Co2Fe2Ni [#107] was studied in DFT-PBE, where its cell volume V equals 112.6 Å³ and its number of atoms in the cell equals 10.